{"compound": "cadmium osmium chloride (CdOsCl6)", "space_group": "R-3, #148", "method": "SevenNet-0 (machine-learned potential)", "Voigt–Reuss–Hill shear modulus [GPa]": 9.98, "Young's modulus (Voigt–Reuss–Hill average) [GPa]": 26.15, "elastic stiffness c11 [GPa]": 37.29, "elastic stiffness c12 [GPa]": 14.70, "elastic stiffness c13 [GPa]": 16.14, "elastic stiffness c33 [GPa]": 38.58}
{"compound": "orthorhombic Ag2O3(010) covered by cubic SrF2(111), lattice match 2", "method": "r2SCAN+rVV10 with HSE06 band edges", "band offset VBM(film) − VBM(substrate) [eV]": -2.17, "band offset CBM(film) − CBM(substrate) [eV]": 5.20}
{"compound": "Ti-W-Co compound Ti6W5Co", "space_group": "Immm, #71", "method": "DFT (r2SCAN)", "ρ_calc [g/cm3]": 11.31, "mean nearest-neighbor separation [Å]": 2.650, "cell parameter a [Å]": 4.483, "unit-cell edge length b [Å]": 6.434, "c [Å]": 12.88, "⟨dNN⟩ (Co site, 8-fold coordination) [Å]": 2.652}
{"compound": "Sr6Rh2Sn", "space_group": "Immm", "method": "DFT (r2SCAN)", "magnetisation μ0M [T]": 0.044, "degree of spin polarisation at the Fermi energy [%]": -43}
{"compound": "ordered AgIn0.5Ga0.5TeSe", "space_group": "C2, #5", "method": "r2SCAN+rVV10", "specific heat cv at 298 K [J/g·K]": 0.237}
{"compound": "titanium vanadium oxide (TiV2O4)", "space_group": "P-1, #2", "system": "(11-2) facet, on: cation", "method": "r2SCAN+U", "CO adsorption energy at a metal or metalloid cation site [eV]": -1.06, "H2O adsorption energy at a metal or metalloid cation site [eV]": -0.81, "relative energy of adsorption ΔEad(CO) − ΔEad(H2O) at a surface metal or metalloid ion [eV]": -0.25}
{"compound": "chromium hafnium nitride (CrHf3N5)", "space_group": "P21/m, #11", "method": "DFT (r2SCAN)", "net magnetic moment μ [μ_B/atom]": 0.00}
{"compound": "Rb2In2(Te4O10)(TeO3)2", "space_group": "P-1", "system": "N on O's site, site 2i at 0.23 0.57 0.73, in the growth that favours it most", "method": "r2SCAN with HSE06 band edges", "ΔEf(q = +3) with the Fermi energy at the VBM [eV]": 0.81, "ΔEf(q = +2) with the Fermi energy at the VBM [eV]": 1.46, "ΔEf(q = 0) with the Fermi energy at the VBM [eV]": 3.90, "ΔEf(q = -1) with the Fermi energy at the VBM [eV]": 5.30}
{"compound": "Ba2CaSi4B2O14", "space_group": "I-42m", "system": "electrons", "method": "HSE06+SOC", "maximum PF/τ at 300 K [×10¹⁰ W/(m K² s)]": 3.0, "maximum PF/τ at 600 K [×10¹⁰ W/(m K² s)]": 8.2, "maximum PF/τ at 900 K [×10¹⁰ W/(m K² s)]": 14}
{"compound": "magnesium beryllium lead arsenide (MgBePb2As4)", "space_group": "I-4, #82", "method": "PET-OMAD-S (machine-learned potential)", "Voigt–Reuss–Hill shear modulus [GPa]": 19.82, "Young's modulus (Voigt–Reuss–Hill average) [GPa]": 52.41, "elastic stiffness c11 [GPa]": 63.33, "elastic stiffness c12 [GPa]": 40.31, "elastic stiffness c13 [GPa]": 41.04, "elastic stiffness c33 [GPa]": 71.89}
{"compound": "nickel metavanadate", "space_group": "C2/c, #15", "method": "r2SCAN+U", "energy above the hull (EAH) [meV atom⁻¹]": 1, "ρ_calc [g/cm3]": 3.61}
{"compound": "neodymium(III) selenide", "space_group": "Fddd, #70", "method": "DFT (r2SCAN)", "cell volume per atom [Å³/atom]": 32.6}
{"compound": "NdMnSbO", "space_group": "P4/nmm, #129", "method": "DFT (r2SCAN)", "remark": "without LO-TO splitting", "highest phonon wavenumber at q = 0 (without LO–TO splitting) [cm-1]": 439}
{"compound": "bcc Cs(110)/rhombohedral B6P(10-11) interface", "method": "r2SCAN+rVV10", "shortest distance across the interface [Å]": 3.36, "interface dipole Δ [eV]": -3.70}
{"compound": "CAsOF7", "space_group": "P21/c, #14", "method": "rev-vdW-DF2", "ρ_calc [g/cm3]": 2.79, "formation energy with respect to competing phases [meV atom⁻¹]": 28}
{"compound": "ZnLaYAl", "space_group": "F-43m", "method": "DFT (r2SCAN)", "frequency of the lowest Γ-point optical mode (negative values denote imaginary frequencies) [cm-1]": 106.8}
{"compound": "cesium potassium palladium carbide (Cs2K4Pd3C6)", "space_group": "C2221, #20", "system": "temperature: 200", "method": "DFT (r2SCAN)", "max. principal κL (200 K, BTE, r2SCAN) [W m-1 K-1]": 3.73, "lattice contribution to the thermal conductivity at 200 K (directional average, single isotope per element, r2SCAN + BTE) [W m-1 K-1]": 2.64, "Γ_4ph/Γ_total of heat-carrying phonons at 200 K (r2SCAN, BTE) [%]": 16.5, "mean free path above which phonons carry half of the heat at 200 K (Boltzmann transport, r²SCAN) [nm]": 9.8, "a-axis lattice thermal conductivity at 200 K (r2SCAN, phonon BTE) [W m-1 K-1]": 3.73, "BTE-calculated b-direction phonon thermal conductivity κph at 200 K in r2SCAN [W m-1 K-1]": 3.60}
{"compound": "InSb3Te6", "space_group": "P21/m, #11", "method": "r2SCAN+rVV10", "bulk elastic modulus [GPa]": 25}
{"compound": "hafnium manganese zinc carbide (Hf2Mn4Zn3C3)", "space_group": "Cmcm, #63", "system": "double counting: fixed, bands: r2scan, kelvin: 600", "method": "r2SCAN+DMFT at 600 K with a fixed double counting", "DMFT magnetic-ion character of the band-edge states (lesser of the two edge values, 0 if there is no gap or a broad band defines it) [%]": 0.00}
{"compound": "Pt4InBi12", "space_group": "Im-3", "method": "r2SCAN+rVV10", "elastic stiffness C11 [GPa]": 123, "elastic stiffness C12 [GPa]": 54.7, "elastic stiffness C44 [GPa]": 16.3}
{"compound": "GeAsSe", "space_group": "C2/m", "method": "r2SCAN+D3(BJ)", "remark": "doubtful", "effective mass of electrons [m₀]": 0.15}
{"compound": "ZnGaPS", "space_group": "R3m, #160", "method": "DFT (r2SCAN)", "dimensionless Fröhlich coupling strength for electrons": 0.403, "polaron binding energy for electrons [meV]": 18, "m*_pol (electron) [m₀]": 0.36, "valence-band Fröhlich constant": 0.478, "hole polaron binding energy [meV]": 21, "m_pol (holes) [m₀]": 0.49}
{"compound": "C4H7BrINS2", "space_group": "Cc, #9", "system": "-4.5% strain along [100], no Poisson relaxation", "method": "HSE06+D3", "theoretical min. direct gap [eV]": 3.644}
{"compound": "Ta-Pt compound Ta2Pt", "space_group": "Fmmm, #69", "method": "DFT (r2SCAN)", "remark": "metallic, and in good metals electrons carry most of the heat", "bulk/shear modulus ratio": 4.35, "longitudinal acoustic velocity [km/s]": 4.14, "transverse speed of sound [km/s]": 1.74, "mean sound velocity vm [km/s]": 1.96, "ΘD [K]": 228, "amorphous limit of the lattice thermal conductivity [W m-1 K-1]": 0.64}